Computed values

formula	space group	theory	result
AgPu2Rb3Se6	No. 12	r2SCAN+rVV10	number of electrons in occupied 4p states per Rb atom 6.0; Rb 4p-band center vs. VBM (occupied states) -10.78 eV; number of electrons in occupied 4d states per Ag atom 9.9; Ag 4d-band center vs. VBM (occupied states) -2.78 eV; number of electrons in occupied 6d states per Pu atom 2.4; number of electrons in occupied 5f states per Pu atom 5.1
AlBa2O6Ru	No. 225	DFT (r2SCAN)	number of electrons in occupied 2p states per O atom 5.1; O 2p-band center vs. VBM (occupied states) -2.78 eV
C11H10N4	No. 2	r2SCAN+rVV10	number of electrons in occupied 2p states per C atom 2.7; C 2p-band center vs. VBM (occupied states) -5.12 eV; number of electrons in occupied 1s states per H atom 0.7; H 1s-band center vs. VBM (occupied states) -6.18 eV; number of electrons in occupied 2p states per N atom 3.2; N 2p-band center vs. VBM (occupied states) -5.16 eV
Ga2LaNiPt	No. 129	DFT (r2SCAN)	number of electrons in occupied 5d states per La atom 2.1; occupied La 5d band centre relative to EF -2.80 eV; number of electrons in occupied 4f states per La atom 0.2; occupied La 4f band centre relative to EF -1.92 eV; number of electrons in occupied 3d states per Ni atom 8.9; occupied Ni 3d band centre relative to EF -1.84 eV
Cs5P5Se12	No. 81	r2SCAN+rVV10	number of electrons in occupied 5p states per Cs atom 6.0; Cs 5p-band center vs. VBM (occupied states) -8.09 eV; number of electrons in occupied 3p states per P atom 3.0; number of electrons in occupied 4p states per Se atom 4.6; Se 4p-band center vs. VBM (occupied states) -2.18 eV
Mg5Zn2Al	P63/mmc	DFT (r2SCAN)	number of electrons in occupied 3d states per Zn atom 10; occupied Zn 3d band centre relative to EF -7.61 eV; number of electrons in occupied 3p states per Al atom 3.9; occupied Al 3p band centre relative to EF -2.85 eV
C6H14ClEuN10O7	No. 2	r2SCAN+rVV10	number of electrons in occupied 2p states per O atom 4.8; O 2p-band center vs. VBM (occupied states) -3.72 eV; number of electrons in occupied 2p states per N atom 3.4; N 2p-band center vs. VBM (occupied states) -4.77 eV; number of electrons in occupied 1s states per H atom 0.5; H 1s-band center vs. VBM (occupied states) -6.68 eV
C36H34CoN2O6	No. 2	r2SCAN+rVV10	number of electrons in occupied 2p states per C atom 2.7; C 2p-band center vs. VBM (occupied states) -5.86 eV; number of electrons in occupied 2p states per O atom 4.7; O 2p-band center vs. VBM (occupied states) -4.62 eV
AcKSeTe	No. 160	r2SCAN+rVV10	number of electrons in occupied 3p states per K atom 6.0; K 3p-band center vs. VBM (occupied states) -13.17 eV; number of electrons in occupied 6d states per Ac atom 1.8; number of electrons in occupied 5f states per Ac atom 0.4; Ac 5f-band center vs. VBM (occupied states) -1.77 eV; number of electrons in occupied 5s states per Te atom 1.7
AgBa8Zn2	No. 12	DFT (r2SCAN)	number of electrons in occupied 5p states per Ba atom 6.0; occupied Ba 5p band centre relative to EF -14.51 eV; number of electrons in occupied 4d states per Ag atom 9.9; occupied Ag 4d band centre relative to EF -4.73 eV; number of electrons in occupied 3d states per Zn atom 10; occupied Zn 3d band centre relative to EF -7.02 eV
Se4SnTe	No. 10	r2SCAN+rVV10	number of electrons in occupied 4p states per Se atom 4.4; occupied Se 4p band centre relative to EF -2.55 eV
Br8Sn2TlY	No. 10	r2SCAN+rVV10	number of electrons in occupied 5p states per Sn atom 1.4; number of electrons in occupied 4p states per Br atom 5.4; Br 4p-band center vs. VBM (occupied states) -2.30 eV